Calculated properties

formula; space group; case; functional; remark; result
LiSbO2; P21/c; -; r²SCAN+rVV10; -; "hole mass (along b) 2.4 m_e; hole mass (along a) 5.8 m_e; hole mass (along c) 12 m_e"
YFe2GeSi; I4mm; -; r2SCAN; -; volume 16 Å³/atom
NaCdF3; R3c; -; r²SCAN shifted to the HSE06 gap; -; "refractive index at long wavelengths 1.46; electronic permittivity 2.13; refractive index at 589 nm 1.47; birefringence at long wavelengths 0.006; birefringence at 589 nm 0.006; Abbe number 67"
ZnBe2Te3; Imm2; -; a fit to the RPA's screening (on r²SCAN's bands); -; inverse range of the screening 1.21 Å⁻¹
CuInCr4Se8; F-43m; -; r²SCAN+U and HSE06; -; "electronic permittivity 9.75; ionic permittivity 1.80; refractive index 3.12; birefringence 0.000; reflectance below the gap 0.265; electronic polarisability 53.9 Å³ per formula unit"
TiNb2Sn; P4_2/mmc; -; r2SCAN; -; density of states within about 0.2 eV of the Fermi level 1.472 states/eV per atom
2H-AuAlO2; -; -; MS0; -; calculated band gap 0.7 eV
KMgVO4; Cmcm; -; MS1; -; mean electron effective mass 4.98 m_e
Sr5Sn3; I4/mcm; electrons in the conduction band; HSE06 with spin–orbit coupling; -; "Seebeck coefficient at 300 K (doping 1e+18 per cm³) -8 μV/K; Seebeck coefficient at 300 K (doping 1e+19 per cm³) -16 μV/K; Seebeck coefficient at 300 K (doping 1e+20 per cm³) -49 μV/K; Seebeck coefficient at 300 K (doping 1e+21 per cm³) -26 μV/K"
2H-SnS2; P-3m1; S vacancy, in the growth that favours it most; r²SCAN+rVV10 with HSE06 band edges; further charges may be stable; formation energy with Fermi level in mid gap 1.29 eV
B2 TiOs; Pm-3m; spin-orbit: if heavy; Ziman's formula (on r²SCAN's electron-phonon coupling, with PBEsol's spin-orbit correction); -; rise of the phonon-limited resistivity with temperature at 300 K in r2SCAN, with any correction for spin-orbit coupling 0.403 % per K
Ta2NbRu3; P4/mmm; -; r2SCAN; -; "plasma frequency 4.18 eV; rms Fermi velocity 4.28 ×10⁵ m/s; resistivity times mean free path 13.4 ×10⁻¹⁶ Ω m²; lowest plasma frequency 3.46 eV; highest plasma frequency 4.49 eV; resistivity times mean free path along best axis 12.6 ×10⁻¹⁶ Ω m²"
SnSi2O6; C222; C222 order with 33% unlike pairs; LDA; doubtful: it includes the strain energy of another functional's geometry; energy relative to the C222 order with 67% unlike pairs 4.048 meV/atom
orthorhombic SiSe2; Ibam; -; Boltzmann equation in r²SCAN+rVV10; -; "share of the lattice thermal conductivity that is tunnelling between modes at 300 K by the Boltzmann equation in r2SCAN 2.52 %; ratio of the best direction's lattice thermal conductivity to the worst's at 300 K by the Boltzmann equation in r2SCAN 21.00; lattice thermal conductivity in its worst direction at 300 K by the Boltzmann equation in r2SCAN 0.70 W/(m K); mean width of the phonons, as a share of their frequency, at 300 K by the Boltzmann equation in r2SCAN 1.77 %; mean lattice thermal conductivity in r2SCAN with dispersion forces at 300 K 5.41 W/(m K)"
Nd2O2(O2); C2/m; -; r2SCAN; -; "strongest infrared line 265 cm-1; strongest infrared line's intensity 1058 km/mol; total infrared intensity 3734 km/mol; highest polar longitudinal frequency 559 cm-1"
C10H11Br3N4NiO; P-1; -; r²SCAN+rVV10; -; formation energy -0.2 eV/atom
antiperovskite Sr3SnO; Pm-3m; -; r²SCAN+rVV10; -; "permittivity at 633 nm (ε1) 8.7; permittivity at 633 nm (ε2) 7.9"
Y3Sc3RuBi2; P-62m; Mössbauer hyperfine parameters of 99Ru; r²SCAN+rVV10; -; "isomer shift against Ru metal (Ru) 0.25 mm/s; quadrupole coupling (Ru) 0.53 mm/s; field gradient Vzz (Ru) 6.81 ×10²¹ V/m²; field gradient's asymmetry (Ru) 0.00"
Ca2Ni4GaP3; P-4m2; -; r2SCAN; -; "reflectance (450 nm) 36 %; reflectance (550 nm) 48 %; reflectance (633 nm) 53 %; reflectance (650 nm) 55 %"
MgBeS2; I-42d; Fe on Mg's site; r²SCAN with HSE06 band edges; further charges may be stable; "unpaired electrons (charge +1) 5; unpaired electrons (charge 0) 4; unpaired electrons (charge -1) 3"
C16H13NO2; P-1; -; r²SCAN+rVV10; -; "energy above hull 228 meV/atom; cohesive energy 5.21 eV/atom; density 1.45 g/cm³"
TiNi4Ir; C2/m; -; r2SCAN; -; elastic constant (C46) -43.0 GPa
MgSn2O5; Cmcm; O vacancy, site 8f at 0 0.05 0.12; r²SCAN with HSE06 band edges; further charges may be stable; emission width at 300 K (hole capture at charge +1) 0.70 eV
W2CoB2; Immm; (001) surface, ending in W over W; r2SCAN; -; work function 4.8 eV
RbBiNiBr6; P312; -; r²SCAN+U+rVV10; -; magnetisation 0.074 T
BeO; I4/m; -; r2SCAN; -; nearest neighbours (Be–O) 1.58 Å
MgCd2Zn2S5; Imm2; -1% biaxial strain in the (001) plane; r2SCAN; -; lowest optical phonon at the zone centre (negative if imaginary) 41.75 cm⁻¹
KLiBeF4; P6_3; -; r²SCAN with spin–orbit coupling; -; "valence spin splitting 21 meV; valence spin splitting coefficient α 0.22 eV Å; conduction spin splitting 0.00 meV"
h-BN; -; C-C pair (C_N–C_N); r2SCAN; -; "binding energy (positive if they attract) (C_N(0) + C_N(+1) → C_N–C_N(+1)) 0.07 eV; binding energy (positive if they attract) (C_N(0) + C_N(0) → C_N–C_N(0)) -0.16 eV; binding energy (positive if they attract) (C_N(-1) + C_N(0) → C_N–C_N(-1)) 0.18 eV; binding energy (positive if they attract) (C_N(-1) + C_N(-1) → C_N–C_N(-2)) -1.21 eV"
C9H9FN2O; P-1; -; r²SCAN+rVV10; -; "energy above hull 281 meV/atom; cohesive energy 4.91 eV/atom; density 1.51 g/cm³"
fcc Au(110)/rhombohedral KHoS2(10-14) junction; -; -; r²SCAN+rVV10; -; "shortest distance across 2.44 Å; interface dipole 1.76 eV"
Si0.58Zn0.27La0.15Ox glass; -; -; r²SCAN+rVV10; "a learned potential made the glass; this method failed its lab check; its conductivities tend to be low"; Allen-Feldman thermal conductivity (600 K) 0.753 W/(m K)